Calculated properties

When a F(O) center in ZnSn2O5 (space group Cmcm) (Wyckoff position 8f (0, 0.05, 0.11), at the chemical potential limit most favorable to the defect) is calculated with r²SCAN with HSE06 band edges, the formation energy with Fermi level in mid gap is -1.07 eV.
When a Na(Sr) center in LiSr2(CN2)Br3 (space group Fd-3m) (under the most favorable growth conditions for the defect) is calculated with r²SCAN with HSE06 band edges (remark: further charges may be stable), the formation energy with Fermi level in mid gap is 1.47 eV.